DFT results

According to DFT-PBE, orthorhombic platinum monosilicide [No. 62] has a cell volume V of 123.1 Å³ and a number of formula units Z of 4.

According to DFT-PBEsol, Ca4SbS2Cl [I4/mmm] has a unit-cell volume (Z = 2) of 403.5 Å³ and a volume per atom of 25.22 Å³.

According to SOGGA, Hf₃Ru₂Ni [No. 123] has a unit cell volume (6 atoms) of 96.11 Å³ and a volume per atom of 16.02 Å³.

At the DFT (LDA) level, zinc blende magnesium telluride shows a cell volume V of 264.6 Å³, a number of atoms in the cell of 8 and a volume per atom of 33.07 Å³.

At the PET-OMAD-S (machine-learned potential) level, Rb₃KIn₄Bi₄H₄ [No. 160] shows a cell volume V (hexagonal axes) of 1484 Å³ and a number of atoms in the cell of 48.

According to rVV10, C₂ZnN₂ [No. 122] (remark: doubtful: it relaxed to a cell whose proportions differ from the given one's by over 8%) has a cell volume of 766.5 Å³, a number of formula units Z of 8 and a volume per atom of 19.16 Å³.

According to DFT-HSE06, MgAl2GeN4 [Pmn21] has a unit-cell volume (16 atoms) of 176.2 Å³ and a volume per atom of 11.01 Å³.

At the DFT-r2SCAN level, CeMgSn [No. 62] shows a conventional cell volume of 332.0 Å³ and a number of atoms in the cell of 12.